Crystal; Symmetry; System; Theory; Remark; Calculated Eg(surface) [eV]
SrInTaO5; C2/c; (10-2) surface, ending in O over O and SrInTaO; r²SCAN; -; 2.15
ZnLu2O4 (311) surface; C2/m, #12; top layer ZnO (out of ZnO4), then 3 O (out of ZnO4) and 2 Lu; r²SCAN; -; 3.01
BaNdInO4; P21/c; (100) surface, ending in O over Ba; r²SCAN; 4f levels left out; 2.37
Sn2P2Se6; P21/c; (001) surface, ending in Se over Sn; r2SCAN+rVV10; -; 1.36
Sr3W2O9; C2/c; (10-2) surface, ending in O over O and O; r²SCAN; -; 3.14
TiCuAgTe3 (40-1) surface; C2/m, #12; top layer AgTe, then Te; r2SCAN+rVV10; -; 0.14
TiPr2O5 (210) surface; Pnma, #62; top layer 3 O, then 2 O; r²SCAN; 4f levels left out; 3.87
ZnInVF6; C2; (001) surface, ending in half a plane of In over 3 F; r2SCAN+U; -; 1.66
CsP7; Pbcm; (110) surface, ending in P over 3 P (out of 7 P), half a plane of P, 2 P, 2 P, half a plane of P, 4 P (out of 7 P) and 2 Cs; r2SCAN+rVV10; -; 0.72
BeCsAsO4 (100) surface; Pna2_1, #33; top layer a half-occupied layer of Cs2O2, then BeAs, 2 O, O, O, 2 O, BeAs and Cs2O2; r²SCAN; -; 4.86
BaH2TeO2F4; Pmn21; (100) surface, ending in H over OF; r²SCAN; -; 5.45
beryllium ammonium phosphate (010) surface; Pna2_1, #33; top layer H, then O, H and N; r²SCAN; -; 5.62
bismuth sulphate (20-1) surface; C2/c, #15; top layer O, then O and 2 O; r²SCAN; -; 4.42
Ga2Sr3P4 (110) surface; C2/c, #15; top layer GaP, then Sr; r²SCAN; -; 1.43
Bi7O5F11; C2; (100) surface, ending in F over BiF; r²SCAN; -; 4.41
Sr3MoN4; C2/c; (001) surface, ending in Sr over N; r²SCAN; -; 2.07
Cu4Gd4Rb2S9 (20-1) surface; C2/m, #12; top layer S, then S and Cu; r²SCAN; -; 0.84
ScGdS3 (100) surface; Pnma, #62; top layer 2 S, then Gd; r²SCAN; -; 2.09